r2SCAN+U run on CuSn(PO4)2 (space group P21/m) finished: Vzz at the Cu nucleus = 17.8 ×10²¹ V/m², asymmetry parameter of the electric field gradient at Cu = 0.61, Cu quadrupolar coupling constant CQ (absolute value) = 94.7 MHz, highest Cu NQR frequency = 50.2 MHz, Vzz at the Sn nucleus = 10.1 ×10²¹ V/m², asymmetry parameter of the electric field gradient at Sn = 0.41
PET-OMAD-S (machine-learned potential) run on monoclinic LuScIn4S8 (space group C2/m), -3% biaxial strain in the (010) plane finished: V/N = 23.0 Å³ per atom
HSE06 run on triclinic C20H24Mo2N2O8 (space group P-1) finished: theoretical bandgap = 2.35 eV
r2SCAN run on CrNi2B4 (space group Immm) finished: bare intraband plasma frequency ħω_p = 2.70 eV, minimum unscreened plasma energy over polarizations = 2.25 eV, lowest plasmon frequency = 23.65 eV, solar absorptance at zero transmittance = 47 %, luminous transmittance of a 10 nm thick film = 23 %, bandwidth of hyperbolic dispersion = 0.00 eV
r2SCAN run on cubic AuCdSb (space group F-43m) finished: number of electrons in occupied 5p states per Sb atom = 3.9, antimony 5p band centre (filled states only, Fermi level at zero) = -3.49 eV
r2SCAN run on stannite Cu2CdSnSe4 (space group I-42m) finished: magnetic moment = 0.00 μ_B/atom
HSE06 + spin-orbit coupling run on half-Heusler yttrium platinum antimonide finished: undoped Seebeck coefficient at 300 K = 292 μV K⁻¹, undoped Seebeck coefficient at 600 K = 207 μV K⁻¹, undoped Seebeck coefficient at 900 K = 118 μV K⁻¹
r2SCAN run on tetragonal Mn2Pd9In (space group P4/mmm) finished: number of electrons in occupied 3d states per Mn atom = 5.4, manganese 3d band centre (filled states only, Fermi level at zero) = -2.87 eV, number of electrons in occupied 4d states per Pd atom = 9.4, palladium 4d band centre (filled states only, Fermi level at zero) = -2.63 eV, number of electrons in occupied 5s states per In atom = 1.1, indium 5s band centre (filled states only, Fermi level at zero) = -5.93 eV
r2SCAN+rVV10 run on Y3Te4 (space group Pbam) finished: mean net atomic charge of Y from Bader analysis = 1.75 e, mean net atomic charge of Te from Bader analysis = -1.31 e
r2SCAN run on CoPdPt3 (space group C2/m) finished: volume scaling exponent of the magnetic moment = 0.30, hydrostatic bulk modulus = 227 GPa
r2SCAN run on triclinic Ba4InGe (space group P-1) finished: first-neighbor distance r(Ge–Ge) = 2.67 angstrom, closest Ba–Ge contact distance = 3.37 angstrom, closest Ba–In contact distance = 3.67 angstrom
r2SCAN run on Cd4ZnO5 (space group R3m), (11-20) surface, ending in Cd4ZnO5 over Cd4ZnO5 finished: γ_surf = 0.79 J/m²
PBEsol run on hexagonal Y3CoAl3Si2 (space group P-62m) finished: C33 = 190.8 GPa, C44 = 106.9 GPa, Poisson's ratio (Hill) = 0.196, polycrystalline longitudinal sound velocity = 6.660 km/s, polycrystalline shear wave velocity = 4.095 km/s, Debye temperature (elastic) = 510.1 K
r2SCAN+U run on triclinic Na2Ba2FeTi3Si4O18 (space group P1) finished: bulk modulus B0 = 99 GPa
r2SCAN+D3(BJ)-ATM run on MgZrRuRh (space group F-43m), (110) surface, 4.5 Å film finished: density of states within about 0.2 eV of the Fermi energy = 0.994 states/eV per atom
r2SCAN+rVV10 run on orthorhombic Ca2Co (space group Pnma) finished: Ca 3d contribution to N(EF) in states per eV per Ca atom = 0.50, Co 3d contribution to N(EF) in states per eV per Co atom = 0.80
r2SCAN+rVV10 run on hexagonal IrSb (space group P63/mmc), no spin finished: V/N = 19.4 Å³ per atom
HSE06 run on rhombohedral HgGeF6 (space group R-3) finished: min. optical phonon freq. at Γ (imag. as negative) = 84.97 cm-1
SevenNet-0 (machine-learned potential) run on rhombohedral ZnSiO3 (zinc metasilicate) (space group R3c) (remark: without LO-TO splitting) finished: top zone-centre optical mode = 827 cm-1
r2SCAN run on monoclinic Ag2GeS3 (space group P21/c) finished: fraction of the positive contribution to thermal expansion canceled by modes with negative Grüneisen parameters at 300 K (r2SCAN) = 0.00 %, highest linear thermal expansivity over all directions at 300 K from r2SCAN = 44.8 ppm/K, minimum principal CTE α_min at 300 K (r2SCAN) = 3.3 ppm/K, lowest axial thermal expansion coefficient α_min at 300 K from r²SCAN = 3.3 ppm/K
PBEsol run on rhombohedral PdScO2 (space group R-3m) finished: V/N = 12.8 Å³ per atom
EV93 run on tetragonal RbKCa2Sb2 (space group P4mm), Ba-for-Rb substitution (BaRb), 1 in 4 (remark: doubtful) finished: total spin moment per cell = 1 μB
r2SCAN run on orthorhombic Y4C5 (space group Pbam) finished: interband ε2 averaged over 800–2500 nm = 11
r2SCAN run on rhombohedral BaAg4As2 (space group R-3m) finished: mass density = 7.687 g/cm^3, ⟨dNN⟩ = 2.784 angstrom, a-axis length = 4.611 angstrom, c-axis lattice parameter = 25.29 angstrom, mean distance between the Ag site and its first-shell neighbors = 3.044 angstrom